DFT results

With r²SCAN+rVV10, we obtain for arsenic monoselenide (Pmma, orthorhombic) a ρ of 4.34 g/cc. As measured, AsSe (monoclinic, P21/c) has a density of 4.811 g/cm³.
With r²SCAN+rVV10, we obtain for cesium sodium selenide (CsNaSe) (P4/nmm, tetragonal) a ρ of 3.96 g/cc, an energy above the convex hull of competing phases of -53 meV atom⁻¹ and a cohesion energy of 2.88 eV/atom.
With r²SCAN+U, we obtain for gadolinium copper manganese oxide (Gd7Cu16MnO32) (P2, monoclinic) a ρ of 7.26 g/cc and an energy above the convex hull of competing phases of 35 meV atom⁻¹.
Calculations on cobalt platinum sulfide (Co5PtS8) (F-43m, cubic) with DFT-r2SCAN yield a ρ of 5.84 g/cc.
With DFT-r2SCAN, we obtain for copper molybdenum oxide (Cu2MoO6) (P-1, triclinic) a ρ of 4.13 g/cc, an energy above the convex hull of competing phases of 48 meV atom⁻¹ and a cohesion energy of 4.61 eV/atom.
Calculations on strontium niobium oxide (Sr3Nb4O12) (Im-3, cubic) with r²SCAN+rVV10 yield a ρ of 5.41 g/cc, an energy above the convex hull of competing phases of 2 meV atom⁻¹, a cohesion energy of 6.71 eV/atom and a total DOS at the Fermi energy of 0.19 per eV per atom.
With r²SCAN+U, we obtain for aluminum molybdenum oxide (Al4Mo6O15) (R-3c, rhombohedral) a ρ of 5.86 g/cc and an energy above the convex hull of competing phases of 38 meV atom⁻¹.
Calculations on ZnBe2Se3 (Cc) with r²SCAN+rVV10 yield a ρ of 4.74 g/cc, an energy above the convex hull of competing phases of 12 meV atom⁻¹ and a cohesion energy of 3.82 eV/atom.
Calculations on LiSi2P3 (Cmc21) with r²SCAN+rVV10 yield a ρ of 2.28 g/cc, an energy above the convex hull of competing phases of -5 meV atom⁻¹ and a cohesion energy of 4.02 eV/atom.
With DFT-HSE06, we obtain for calcium copper fluoride (CaCuF4) (P2_1/c, monoclinic) a ρ of 3.554 g/cc, a mean NN distance of 1.966 Å, an a-axis length of 5.713 Å, a b-axis length of 4.989 Å, a cell parameter along the c axis of 6.250 Å and a conventional unit-cell parameter β of 109.5 degrees.
With r²SCAN+rVV10, we obtain for a-Hf0.45Zr0.37Sc0.18O1.91 (remark: a learned potential made the glass) a mass density of 7.28 g/cc.
With DFT-r2SCAN, we obtain for terbium manganese selenide (Tb2MnSe4) (Fd-3m, cubic) a ρ of 5.85 g/cc and an energy above the convex hull of competing phases of 18 meV atom⁻¹.